formula	space group	theory	remark	result
In4NP2As	Pm	r2SCAN	-	unit cell volume 187.5 Å³; number of formula units Z 1; volume per atom 23.43 Å³
K3AuS2	R-3c	PBEsol	-	unit cell volume (hexagonal axes, 36 atoms) 1112 Å³; volume per atom 30.88 Å³
AlB5P5As	#6	HISS	-	unit cell volume (Z = 1) 157.4 Å³; volume per atom 13.12 Å³
zircon TbVO4	-	vdW-DF3-opt2	-	unit cell volume (24 atoms) 322.8 Å³; volume per atom 13.45 Å³
EuIr2P2	#154	PBE+U	-	unit cell volume (15 atoms) 280.9 Å³
Fe2Si	#189	r2SCAN	-	unit cell volume (9 atoms) 103.9 Å³
C11H13NO3	#4	r2SCAN+rVV10	-	unit cell volume 512.4 Å³; number of atoms in the cell 56
Zn3Cd5S4Se2Te2	#8	Stillinger-Weber (force field)	-	unit cell volume 822.9 Å³; number of formula units Z 2
Ti4PbSiN2	#10	r2SCAN	-	unit cell volume 111.0 Å³; number of formula units Z 1
Li8Te3S	#139	r2SCAN	-	unit cell volume 505.9 Å³; number of formula units Z 2; volume per atom 21.08 Å³
MgLaYO4	Aem2	r2SCAN	-	unit cell volume (Z = 4) 364.1 Å³
SrRuO3(O2)	#12	r2SCAN	-	unit cell volume 413.6 Å³; number of atoms in the cell 28; volume per atom 14.77 Å³
Ti2NiAl5	#3	r2SCAN	-	unit cell volume 121.1 Å³; number of formula units Z 1
NiAuIn2	P-3m1	r2SCAN+rVV10	-	unit cell volume 77.44 Å³; number of formula units Z 1; volume per atom 19.36 Å³
full-Heusler TiCo2Sn	-	LDA	doubtful	unit cell volume (Z = 4) 211.3 Å³
Cd2SnO4	#70	MACE-MPA-0 (machine-learned potential)	-	unit cell volume 844.4 Å³; number of atoms in the cell 56
MoNb2N3	P63/mmc	SCAN	-	unit cell volume (12 atoms) 126.9 Å³; volume per atom 10.57 Å³
Ba2CuIrGe6	Amm2	r2SCAN	-	unit cell volume (20 atoms) 427.4 Å³
YAg2Cd	Fm-3m	PET-OMAD-S (machine-learned potential)	-	unit cell volume (16 atoms) 323.2 Å³
Sr3TiO5	#123	r2SCAN	-	unit cell volume (9 atoms) 131.2 Å³; volume per atom 14.58 Å³
NaSr3GaSbAsTe2	#14	r2SCAN+rVV10	-	unit cell volume (Z = 4) 1149 Å³; volume per atom 31.92 Å³
SnPb4Si	P3m1	PBE	-	unit cell volume 454.6 Å³; number of formula units Z 2
alpha-AgF2	Pbca	PBE+D3(BJ)	-	unit cell volume (12 atoms) 173.4 Å³
FePd8	#139	r2SCAN	-	unit cell volume (18 atoms) 264.2 Å³
HMnCl3	P-1	r2SCAN+rVV10	not the ground state	unit cell volume 204.9 Å³; number of atoms in the cell 10
Sb(BF4)F4	#14	r2SCAN+rVV10	-	unit cell volume (Z = 4) 512.8 Å³; volume per atom 12.82 Å³
Ge3CO8	#65	SevenNet-l3i5 (machine-learned potential)	doubtful: it relaxed to a cell whose proportions differ from the given one's by over 8%	unit cell volume 229.0 Å³; number of atoms in the cell 24; volume per atom 9.540 Å³
Mg2Zn2S3Se	P3m1	PBEsol+D3	-	unit cell volume (8 atoms) 169.2 Å³; volume per atom 21.15 Å³
TaNiSi4	#166	r2SCAN	-	unit cell volume (hexagonal axes, Z = 3) 265.0 Å³
RuCo4NiIn2	#166	r2SCAN	-	unit cell volume (hexagonal axes, 24 atoms) 322.6 Å³; volume per atom 13.44 Å³
CsNaLiSb	#160	HSE06	-	unit cell volume (hexagonal axes) 461.2 Å³; number of formula units Z 3
WS3	#113	PBE	-	unit cell volume (16 atoms) 616.4 Å³; volume per atom 38.52 Å³